First-principles data

With r2SCAN, we obtain for La2Pt2Ag3 [C2/m] an elastic constant C11 of 133 GPa, an elastic constant C12 of 76.9 GPa, an elastic constant C13 of 71.8 GPa, an elastic constant C22 of 113 GPa, an elastic constant C23 of 82.1 GPa and an elastic constant C33 of 114 GPa.